Computed values

Q: What does DFT-r2SCAN give for monoclinic LaCoC2 (space group #9)?
A: The states at the Fermi level is 0.083 per eV per atom.

Q: What does DFT-r2SCAN give for orthorhombic ordered RuGa0.25Al0.75 (space group #47)?
A: The states at the Fermi level is 0.78 per eV per atom.

Task: estimate the DFT-r2SCAN result for trigonal Cu4Zn3Al2 (space group #164).
Answer: states at the Fermi level 0.15 per eV per atom

Task: estimate the r2SCAN+rVV10 result for cubic Ba6Ga2NF (space group #225).
Answer: states at the Fermi level 0.59 per eV per atom